Simulation summary

YAu3Zn2 in P63/mmc was studied in r2SCAN meta-GGA, where its total magnetic moment equals 0.00 μB per formula unit.
ZrRuCoGe in F$\bar{4}$3m was studied in SCAN (remark: another spin order may be lower), where its total magnetic moment per formula unit equals 1.00 μB.
Within r2SCAN meta-GGA, Sr2Mn4Si3Ge in Amm2 (remark: another spin order may be lower) is found to have a magnetic moment of 9.03 μB per formula unit.
Cu$_4$ZnTa$_2$SbO$_{12}$ in P1 was studied in r2SCAN+U, where its net moment equals 0.00 μB/formula unit.
AsTeS in P21/c was studied in r2SCAN+D4, where its net magnetic moment equals 0.00 μB/formula unit.
Na$_2$Fe$_2$NpO$_6$ in Cm was studied in r2SCAN+U, where its total spin moment per formula unit equals 0.00 μB.
Ruddlesden-Popper K$_3$Zn$_2$F$_7$ was studied in r2SCAN meta-GGA, where its total spin moment equals 0.00 μB/formula unit.
Re$_2$AlB$_2$ in Cmmm was studied in r2SCAN+rVV10, where its total spin moment equals 0.00 μB per formula unit.
Be$_3$Al$_2$F$_{12}$ in R$\bar{3}$c was studied in r2SCAN meta-GGA, where its net magnetic moment equals 0.00 μB per formula unit.
CsVTe$_2$ in P4$_2$22 was studied in r2SCAN+rVV10, where its total spin moment per formula unit equals 2.0 μB.
Within DFT-LDA, Ba$_2$Cu$_2$Cr$_2$TeS$_5$ in Pm (remark: another spin order may be lower) is found to have a total magnetic moment of 6.0 μB per formula unit.
Within r2SCAN+rVV10, Pb$_2$UO$_5$ in C2/c is found to have a total magnetic moment of 0.00 μB/formula unit.